First-principles data

| Formula | Symmetry | Method | Result |
|---|---|---|---|
| Ta₂CSeS | P3m1, No. 156 | r2SCAN+rVV10 | interband ε2 (0.5 eV) 41; interband ε2 (0.75 eV) 46; interband ε2 (1 eV) 20; interband ε2 (1.25 eV) 9.2; interband ε2 (1.5 eV) 5.9; interband ε2 (2 eV) 4.8 |
| Zr₆RhSb₂ | P6̄2m, No. 189 | r2SCAN | interband ε2 (0.5 eV) 48; interband ε2 (0.75 eV) 37; interband ε2 (1 eV) 30; interband ε2 (1.25 eV) 34; interband ε2 (1.5 eV) 34; interband ε2 (2 eV) 21 |
| Sc3NiAl5 | P-62m | r2SCAN | interband ε2 (3 eV) 13; interband ε2 (5 eV) 9.3 |
| ZrPt₂Zn | Fm3̄m, No. 225 | r2SCAN | interband ε2 (0.5 eV) 103; interband ε2 (0.75 eV) 76; interband ε2 (1 eV) 26; interband ε2 (1.25 eV) 9.8; interband ε2 (1.5 eV) 5.8; interband ε2 (2 eV) 5.3 |
| YCu₅ | F4̄3m, No. 216 | r2SCAN | interband ε2 (0.5 eV) 154; interband ε2 (0.75 eV) 55; interband ε2 (1 eV) 19; interband ε2 (1.25 eV) 11; interband ε2 (1.5 eV) 11; interband ε2 (2 eV) 21 |
| Ca₂Pt₇GaSi₃ | I4̄m2, No. 119 | r2SCAN | interband ε2 (3 eV) 12; interband ε2 (5 eV) 7.0 |
| Y₄AlSi₃ | Pmm2, No. 25 | r2SCAN | interband ε2 (3 eV) 13; interband ε2 (5 eV) 8.7 |
| Ca₂MgIn | Fm3̄m, No. 225 | r2SCAN | interband ε2 (0.5 eV) 45; interband ε2 (0.75 eV) 42; interband ε2 (1 eV) 21; interband ε2 (1.25 eV) 11; interband ε2 (1.5 eV) 11; interband ε2 (2 eV) 23 |
| Y₃Mg₃CuAgAu | P6̄, No. 174 | r2SCAN | interband ε2 (0.5 eV) 99; interband ε2 (0.75 eV) 51; interband ε2 (1 eV) 28; interband ε2 (1.25 eV) 23; interband ε2 (1.5 eV) 22; interband ε2 (2 eV) 16 |
| ScNiRuZn | F4̄3m, No. 216 | r2SCAN | interband ε2 (0.5 eV) 70; interband ε2 (0.75 eV) 30; interband ε2 (1 eV) 29; interband ε2 (1.25 eV) 31; interband ε2 (1.5 eV) 21; interband ε2 (2 eV) 19 |
| SrMgAl₄ | P6/mmm, No. 191 | r2SCAN | interband ε2 (3 eV) 12; interband ε2 (5 eV) 3.7 |
| Ca₂Pt₄Ga₃ | Cmce, No. 64 | r2SCAN | interband ε2 (3 eV) 11; interband ε2 (5 eV) 5.7 |
| Ca₃Ni₂Zn₂P₄ | P3̄m1, No. 164 | r2SCAN | interband ε2 (3 eV) 8.2; interband ε2 (5 eV) 9.2 |
| Li₃Hg₂Tl | P4/mmm, No. 123 | r2SCAN | interband ε2 (0.5 eV) 54; interband ε2 (0.75 eV) 30; interband ε2 (1 eV) 37; interband ε2 (1.25 eV) 28; interband ε2 (1.5 eV) 13; interband ε2 (2 eV) 9.6 |
| BaPd₂Al₂ | I4/mmm, No. 139 | r2SCAN | interband ε2 (0.5 eV) 62; interband ε2 (0.75 eV) 43; interband ε2 (1 eV) 33; interband ε2 (1.25 eV) 33; interband ε2 (1.5 eV) 25; interband ε2 (2 eV) 10 |
| PaOTe | P4/nmm, No. 129 | r2SCAN+rVV10 | interband ε2 (3 eV) 10; interband ε2 (5 eV) 4.2 |
| La₂MgRu | Cmcm, No. 63 | r2SCAN+rVV10 | interband ε2 (0.5 eV) 76; interband ε2 (0.75 eV) 34; interband ε2 (1 eV) 29; interband ε2 (1.25 eV) 25; interband ε2 (1.5 eV) 20; interband ε2 (2 eV) 21 |
| LaHf₂N₃ | P3̄m1, No. 164 | r2SCAN | interband ε2 (0.5 eV) 81; interband ε2 (0.75 eV) 46; interband ε2 (1 eV) 21; interband ε2 (1.25 eV) 15; interband ε2 (1.5 eV) 12; interband ε2 (2 eV) 3.3 |
| ordered Hf₂.₅Ti₀.₅In₂ | P4/mmm, No. 123 | r2SCAN | interband ε2 (3 eV) 15; interband ε2 (5 eV) 11 |
| Y₂WCoSi₂C | Cm, No. 8 | r2SCAN | interband ε2 (0.5 eV) 46; interband ε2 (0.75 eV) 25; interband ε2 (1 eV) 27; interband ε2 (1.25 eV) 24; interband ε2 (1.5 eV) 18; interband ε2 (2 eV) 18 |
| MgZn₅Ga₆ | P2/m, No. 10 | r2SCAN | interband ε2 (0.5 eV) 121; interband ε2 (0.75 eV) 53; interband ε2 (1 eV) 44; interband ε2 (1.25 eV) 37; interband ε2 (1.5 eV) 37; interband ε2 (2 eV) 27 |
| anticotunnite magnesium silicide | - | r2SCAN | interband ε2 (3 eV) 33; interband ε2 (5 eV) 4.8 |
| Co₃CdN | Pm3̄m, No. 221 | r2SCAN | interband ε2 (3 eV) 15; interband ε2 (5 eV) 14 |
| ScHf₂Zn | I4/mmm, No. 139 | r2SCAN | interband ε2 (3 eV) 12; interband ε2 (5 eV) 8.6 |